DFT results

Crystal & Symmetry & Case & Functional & Electronic specific heat coefficient [mJ/(mol K²)] \\
\hline
YCo2P2 & P4/nmm & (100) surface, 3.9 Å film & PBEsol+DMFT & 16.300 \\